DFT results

Calculations on monoclinic RbAg2PSeS3 (space group Cm) with r2SCAN shifted to the HSE06 gap yield a refractive index in the long-wavelength limit of 2.34, an ion-clamped dielectric constant of 5.46, a RI at 589 nm of 2.48, a birefringence in the long-wavelength limit of 0.149, a birefringence (λ = 589 nm) of 0.177 and an E_onset (direct absorption, α = 1/μm) of 3.14 eV. Calculations on LiInAs2O7 (space group C2) with r2SCAN shifted to the HSE06 gap yield a refractive index in the long-wavelength limit of 1.75, an ion-clamped dielectric constant of 3.05, a RI at 589 nm of 1.77, a birefringence in the long-wavelength limit of 0.028, a birefringence (λ = 589 nm) of 0.028 and a ν_d of 46. Calculations on monoclinic CH8BLiN2O (space group C2/c) with r2SCAN+rVV10 shifted to the HSE06 gap yield a refractive index in the long-wavelength limit of 1.56, an ion-clamped dielectric constant of 2.44, a RI at 589 nm of 1.58, a birefringence in the long-wavelength limit of 0.121, a birefringence (λ = 589 nm) of 0.126 and a ν_d of 51. Experiment gives AgGaSe2 (I-42d) a refractive index of 2.6 (chalcopyrite, mid-infrared), an electronic permittivity of 6.8 (chalcopyrite) and a size of the birefringence of 0.033 (at 10600 nm). Calculations on chalcopyrite AgGaSe2 (space group I-42d) with r2SCAN shifted to the HSE06 gap yield a refractive index in the long-wavelength limit of 2.68, an ion-clamped dielectric constant of 7.17, a RI at 589 nm of 2.96, a birefringence in the long-wavelength limit of 0.038, a birefringence (λ = 589 nm) of 0.132 and an E_onset (direct absorption, α = 1/μm) of 1.56 eV.